Computed values

## AgCrRh2 in P4/mmm
PBEsol+DMFT results
γ: 15.024 mJ/(mol K²)

## SiTiZr in P4/nmm, (1,1) superlattice
PBEsol+DMFT results
γ: 5.043 mJ/(mol K²)

## La3O16V4Y in C222
r2SCAN results
constant-volume heat capacity at 50 K: 79 J/(mol K)
constant-volume heat capacity at 100 K: 216 J/(mol K)
constant-volume heat capacity at 200 K: 370 J/(mol K)
constant-volume heat capacity at 298 K: 449 J/(mol K)
constant-volume heat capacity at 600 K: 547 J/(mol K)
constant-volume heat capacity at 1000 K: 578 J/(mol K)

## STaV in P21/c
r2SCAN results
convex hull distance ΔE_hull: 208 meV per atom
cohesive energy: 5.87 eV/atom
density of states at the Fermi energy: 0.51 per eV per atom
Sommerfeld parameter γ from the bare DOS at EF: 3.60 mJ/(mol K²)
crystallographic density Dx: 9.98 g/cm3
formation energy per atom including spin-orbit coupling: -0.675 eV/atom